| Compound | Space group | Case | Functional | Remark | Result |
|---|---|---|---|---|---|
| B1 Ga7 N8 | Cm | interstitial N (N_i) | r2SCAN with HSE06 band edges | further charges may be stable | charge-state transition level (+3/+2) under the CBM 3.19 eV; charge-state transition level (+2/+1) referenced to the VBM 1.01 eV; charge-state transition level (+2/+1) under the CBM 2.38 eV; charge-state transition level (+1/0) referenced to the VBM 1.14 eV; charge-state transition level (+1/0) under the CBM 2.25 eV |
| Nd2Ti2O5S2 | I4/mmm | S on O's site, site 2a at 0 0 0 | r2SCAN with HSE06 band edges | further charges may be stable; 4f levels left out | charge-state transition level (+2/0) under the CBM 1.91 eV |
| scheelite-type YVO4 | I41/a | interstitial V | DD-RSH-CAM | - | charge-state transition level (+5/+4) under the CBM 5.30 eV; charge-state transition level (+4/+3) referenced to the VBM 1.33 eV; charge-state transition level (+4/+3) under the CBM 4.39 eV; charge-state transition level (+3/+2) referenced to the VBM 2.14 eV; charge-state transition level (+3/+2) under the CBM 3.57 eV |
| sapphire (Al2O3) | - | interstitial Li (Li_i) | HSE06 | - | charge-state transition level (+1/0) under the CBM 0.05 eV |
| Cs1 Na1 O3 Ti1 | Cmcm | Al replacing Ti (AlTi) | r2SCAN with HSE06 band edges | - | charge-state transition level (+1/0) under the CBM 4.40 eV; charge-state transition level (0/−1) referenced to the VBM 1.65 eV; charge-state transition level (0/−1) under the CBM 3.51 eV |
| Y5ScN6 | C2/m | interstitial N | r2SCAN with HSE06 band edges | further charges may be stable | charge-state transition level (+3/+2) under the CBM 0.91 eV; charge-state transition level (+2/+1) under the CBM 0.89 eV |
| B-Nb2O5 | - | Ti replacing Nb (TiNb) | r2SCAN with HSE06 band edges | - | charge-state transition level (+3/+2) under the CBM 3.02 eV |
| O9 Pb3 Ti2 Zr1 | Pmm2 | antisite Ti on the Zr sublattice (TiZr) | DD-RSH-CAM | - | charge-state transition level (+2/0) under the CBM 3.76 eV |